Computed values

1. Zr8AgAuGa2 in P422: DFT (PBEsol) volume of the conventional unit cell 241.4 Å³, number of formula units Z 1, volume per atom 20.12 Å³
2. SrCa2Mg9 in R-3m, No. 166: DFT (r2SCAN) volume of the conventional unit cell (hexagonal axes) 1009 Å³, number of formula units Z 3
3. La4Ir4Zn3Pd in P2/m, No. 10: DFT (PBEsol) cell volume V 223.3 Å³, number of atoms in the cell 12
4. CaCd2As2 in P-3m1, No. 164: DFT (r2SCAN) unit cell volume (Z = 1) 121.1 Å³, volume per atom 24.22 Å³